DFT results

trigonal N1 Ti1 V1(11-20) surface in P3m1, thickness t = 8.7 Å
functional: PBEsol+DMFT
electronic specific heat coefficient: 13.218 mJ/(mol K²)

rhombohedral Fe1 Ti2 Zn3 in R-3m
functional: PBEsol+DMFT
electronic specific heat coefficient: 22.056 mJ/(mol K²)

monoclinic As1 C2 P1 Ti1 V3 in Cm
functional: PBEsol+DMFT
electronic specific heat coefficient: 8.072 mJ/(mol K²)

tetragonal Au2 O5 Ru1 in I4mm
functional: PBEsol+DMFT
electronic specific heat coefficient: 5.320 mJ/(mol K²)

monoclinic Al5 Ti1 Zn2 in C2/m
functional: PBEsol+DMFT
electronic specific heat coefficient: 6.272 mJ/(mol K²)

trigonal Al5 Co1 in P-3m1
functional: PBEsol+DMFT
electronic specific heat coefficient: 11.040 mJ/(mol K²)

Sc2NiAg in P4/mmm
functional: PBEsol+DMFT
electronic specific heat coefficient: 7.812 mJ/(mol K²)

WNbTe4 in Cmm2
functional: PBEsol+DMFT
electronic specific heat coefficient: 8.070 mJ/(mol K²)

tetragonal Co1 Ni4 Si3 Y2 in P-4m2, -2% [100] uniaxial strain
functional: PBEsol+DMFT
electronic specific heat coefficient: 46.18 mJ/(mol K²)

hexagonal B4 Fe1 Ta1(11-20) surface in P6/mmm, thickness t = 9.3 Å
functional: PBEsol+DMFT
electronic specific heat coefficient: 10.548 mJ/(mol K²)

NbZrCN in R3m
functional: PBEsol+DMFT
electronic specific heat coefficient: 3.500 mJ/(mol K²)

tetragonal Ni4 Rh1(110) surface in I4/mmm, thickness t = 3.6 Å
functional: PBEsol+DMFT
electronic specific heat coefficient: 97.60 mJ/(mol K²)